{"compound": "CuAl3O6", "space_group": "P-3m1", "method": "r2SCAN meta-GGA", "formation energy from the elements [eV/atom]": -2.5}